Compound	Space group	System	Functional	Remark	Result
amorphous Ta0.8Ga0.2O2.3 on 4H-SiC	-	-	r2SCAN meta-GGA	a learned potential made the glass	density ρ of the insulating film 6.382 g/cc; optical dielectric constant of the insulator 3.692
amorphous GeS	-	-	r2SCAN+rVV10	a learned potential made the glass	phonon heat capacity C_v(500 K) in the harmonic approximation 0.461 J g⁻¹ K⁻¹; phonon heat capacity C_v(600 K) in the harmonic approximation 0.465 J g⁻¹ K⁻¹
MgZn₃S₄ (magnesium zinc sulfide)	I-42m	vacant S site, at the chemical potential limit most favorable to the defect	r2SCAN with HSE06 band edges	-	formation energy at the VBM for charge state +2 -1.42 eV; formation energy at the VBM for charge state +1 0.63 eV; formation energy at the VBM for charge state 0 2.23 eV; formation energy at the VBM for charge state -1 5.45 eV; formation energy at the VBM for charge state -2 8.97 eV
Co2CuAg3Al4	Amm2	-	PBEsol+DMFT	-	largest screened d-shell local moment in the paramagnetic phase 1.672 Bohr magnetons; largest equal-time local magnetic moment of any d shell 1.869 Bohr magnetons
WSeS	P-3m1	S vacancy, in the growth that favours it most	r2SCAN+rVV10 with HSE06 band edges	-	defect formation energy E^f for a mid-gap Fermi level 2.22 eV
PbZnMnF₆ (lead zinc manganese fluoride)	P-31c	-	r2SCAN+U	-	Curie–Weiss θ 0.62 K
intermetallic Ca₂Rh₂Ga₃	C2/m	-	r2SCAN meta-GGA	-	average QTAIM atomic volume of Ca 14.2 Å3; average QTAIM atomic volume of Rh 24.3 Å3; average QTAIM atomic volume of Ga 19.6 Å3
Ge4Se3S	Pmn21	-	r2SCAN shifted to the HSE06 gap	-	refractive index for 589 nm light polarised parallel to the a-axis 7.00; refractive index along the b axis at 589 nm 5.16; index of refraction along c at a wavelength of 589 nm 5.31
intermetallic MnFeGa	P6₃/mmc	-	r2SCAN meta-GGA	-	FM stabilisation energy against the most favourable competing order 29.5 meV per magnetic atom
YSc₂In₃Se₆ (yttrium scandium indium selenide)	C2/m	substitutional Zr on the Y site	r2SCAN+rVV10 with HSE06 band edges	-	charge-state transition level (+/0) referenced to the VBM 0.26 eV; donor ionization energy (+/0) 0.47 eV; acceptor ionization energy (0/−) 0.49 eV; charge-state transition level (0/−) under the CBM 0.24 eV
Cs2SrPbCl6	Fm-3m	-	r2SCAN+rVV10	-	formation energy -2.24 eV/atom
MgPb2SSe2	P3m1	-	PET-OMat-S (machine-learned potential)	-	elastic constant C44 34.57 GPa; ν_VRH 0.282; polycrystalline longitudinal sound velocity 3.522 km s⁻¹; isotropic aggregate V_S 1.939 km s⁻¹; elastic Debye temperature θ_D 217.7 K
MgZr5Sn3	P63/mcm	-	r2SCAN meta-GGA	-	N_4d(E_F) of Zr in states/(eV·Zr atom) 1.17; N_5s(E_F) of Sn in states/(eV·Sn atom) 0.016; N_5p(E_F) of Sn in states/(eV·Sn atom) 0.15
intermetallic K₄ZnBi₂	C222₁	-	r2SCAN and r2SCAN+rVV10	-	ε_∞ 6.43; refractive index n 2.54; birefringence 0.629; normal-incidence reflectivity from ε_∞ 0.189; electronic contribution to the polarizability 42.9 Å³ per formula unit; maximum polar-mode LO frequency ω_LO 261 cm-1
Sn₂GeTe₃	Immm	-	r2SCAN+rVV10	has imaginary modes; without LO-TO splitting	maximum zone-center phonon frequency (no LO-TO splitting) 124 cm-1
ErCu2In	Fm-3m	-	r2SCAN meta-GGA	-	DOS at the Fermi level 0.32 per eV per atom
intermetallic TiNbWZn	P4mm	-	r2SCAN meta-GGA	-	magnitude of the Zn quadrupole coupling constant 6.61 MHz; maximum zinc nuclear quadrupole resonance (NQR) frequency 1.98 MHz
Ba10MgMn6O24F2	P1	-	r2SCAN+U	-	E above hull 106 meV per atom; volumetric mass density 4.78 g/cc
RhS₄ (rhodium sulfide)	P2₁/c	-	r2SCAN+rVV10	-	atomic volume 19.1 Å³ per atom
Cs₂MgBr₄ (cesium magnesium bromide)	I4/mmm	(100) surface plane, 10.7 Å thick	HSE06 hybrid DFT	-	E_vac − E_CBM 1.64 eV
LaYGeCl₂	P3m1	-	r2SCAN+rVV10	-	number of electrons in occupied 5d states per La atom 1.8; centroid of the occupied La 5d PDOS (E_VBM = 0) -2.57 eV; number of electrons in occupied 4f states per La atom 0.2; centroid of the occupied La 4f PDOS (E_VBM = 0) -1.67 eV; number of electrons in occupied 4d states per Y atom 1.7; centroid of the occupied Y 4d PDOS (E_VBM = 0) -2.49 eV
BaPtIrO₆ (barium platinum iridium oxide)	P312	-	r2SCAN meta-GGA	-	bulk elastic modulus 100 GPa
intermetallic Sc₂OsTl	P4/mmm	-	r2SCAN meta-GGA	-	plasma frequency 4.63 eV; RMS Fermi velocity 7.20 ×10⁵ m/s; λ × ρ_0 17.0 ×10⁻¹⁶ Ω m²; smallest intraband plasma frequency 3.99 eV; largest principal value of ω_p 5.70 eV; resistivity × MFP along the best axis 11.1 ×10⁻¹⁶ Ω m²
Ba₂SnF₈ (barium tin fluoride)	C2/m	-	r2SCAN meta-GGA	-	electron polaron coupling constant α 5.42; binding energy of the electron polaron 219 meV; Frohlich coupling strength for holes 16.7; average ħω_LO 37 meV